First-principles data

InNb4S8 (F-43m) by r2SCAN -> computed band gap Eg 0.00 eV
Sc2SnTe4 (C2/m) by r2SCAN+SOC (remark: The undoped crystal's own electrons and holes change the coefficient by 10 μV/K or more up to 10¹⁹ per cm³ at 300 K, up to 10²⁰ at 600 K and up to 10²⁰ at 900 K, and the second set's often at heavier doping and lower temperature too. Those values, of which some even have their sign reversed, hang on the gap, and on giving electrons and holes the same relaxation time. r2SCAN usually makes a gap too narrow. HSE06 gives these bands a gap of 0.27 eV) -> Seebeck coefficient at zero doping and T = 300 K -76 μV K⁻¹, Seebeck coefficient at zero doping and T = 600 K -62 μV K⁻¹, Seebeck coefficient at zero doping and T = 900 K -45 μV K⁻¹
AcPm2Te6Tl3 (C2/m) by r2SCAN+rVV10 shifted to the HSE06 gap (remark: 4f levels left out) -> computed optical absorption onset relative to Eg 1.11 eV, lowest photon energy with direct absorption coefficient α_dir ≥ 10 μm⁻¹ 2.85 eV, direct optical absorption coefficient α at λ = 589 nm 0.019 per μm, η_max of an ideal 0.5 μm thick solar cell (direct transitions only) 7.3 %
PdRuScZn (Pmmm) by r2SCAN -> 3d-projected local density of states at the Fermi level per eV per scandium atom 0.24, 4d-projected local density of states at the Fermi level per eV per ruthenium atom 0.66, 4d-projected local density of states at the Fermi level per eV per palladium atom 0.11, 3d-projected local density of states at the Fermi level per eV per zinc atom 0.015
Ag2S4SrTi (010) (I222), terminated by 2 S, with SrAg2Ti beneath, from the bulk band edges by HSE06 -> surface electron affinity χ 4.41 eV
CaGaSn (P3m1) by r2SCAN -> ΔHf -0.53 eV per atom
Rb4ScNp3Te8 (R-3m) by r2SCAN+rVV10 -> size of the spin moment per neptunium atom with spin-orbit interaction included 3.71 Bohr magnetons, total spin moment M_spin with spin–orbit coupling (SOC) 11.65 μB per formula unit
AlGa3Mn3Ni9 (Pm-3m) by r2SCAN -> optical dielectric constant (real part, 633 nm) 0.45, optical dielectric constant (imaginary part, 633 nm) 16
Cu2FO4P (C2/c), at T = 300 K by r2SCAN -> 90% thermal conductivity accumulation frequency 365 cm-1
AuS2Y4 (Cmcm) by r2SCAN -> Bader partial charge averaged over Y sites 1.57 e, Bader partial charge averaged over Au sites -2.63 e, Bader partial charge averaged over S sites -1.75 e
Ta14WMo (P4/mmm) by r2SCAN -> average volume per atom 17.7 Å^3/atom
Mo3NbTaW (P21/m) by r2SCAN -> average volume per atom 16.4 Å^3/atom
FHMgO (Pnma) by r2SCAN -> frequency of the strongest IR mode 401 cm-1, absolute infrared intensity of the most intense band 280 km/mol, infrared intensity sum 1535 km/mol, highest polar LO phonon frequency 3830 cm-1
β-PbO (Pbcm), +0.5% biaxial strain in the (100) plane by rVV10 -> lowest zone-center optical phonon frequency (negative if imaginary) 50.87 cm-1
β-B4O7Sn, interstitial oxygen, in the growth limit that most favours this defect by r2SCAN with HSE06 band edges (remark: further charges may be stable) -> formation energy (charge +2, Fermi level at VBM) 4.46 eV, formation energy (charge +1, Fermi level at VBM) 3.72 eV, formation energy (charge 0, Fermi level at VBM) 4.14 eV, formation energy (charge -1, Fermi level at VBM) 6.92 eV, formation energy (charge -2, Fermi level at VBM) 9.54 eV
Ru3Ga2Ge (Cmmm) by r2SCAN -> C44 89.0 GPa, C55 90.8 GPa, C66 98.0 GPa
Ag2LiMg2 (150) (Cmcm) by r2SCAN -> surface energy σ 0.93 J m-2
Na2Te4TiZn (I-4) by B3LYP -> computed minimum direct band gap 2.388 eV
CaPt2ScZn2 (P-3m1) by r2SCAN -> unscreened free-carrier plasma energy ħω_p 5.25 eV, smallest principal value of unscreened ħω_p 3.83 eV, lowest plasmon frequency 11.72 eV, negative of the ratio of the real to the imaginary part of the permittivity at 633 nm 0.48, percentage of solar radiation absorbed by an opaque slab 39 %
Na3O8PtSc3 (R-3m) by r2SCAN -> energy offset between the first and second valence bands 0.08 eV
Mn5Ni (P-62m) by LDA -> DOS within ~0.2 eV of EF 1.280 states/eV per atom
CoGe (P6/mmm) by r2SCAN -> Im ε_inter at ħω = 3 eV 9.8, Im ε_inter at ħω = 5 eV 13
MgSe2Zn (Pmn21) by PBEsol -> ΔHf -0.88 eV per atom
BaBe2F8Pb (C2/m) by r2SCAN shifted to the HSE06 gap+SOC -> n∞ 1.53, high-frequency dielectric constant 2.33, refractive index at 589 nm 1.54, Δn(λ → ∞) 0.029, refractive-index anisotropy at 589 nm 0.029, Abbe number (νd) 54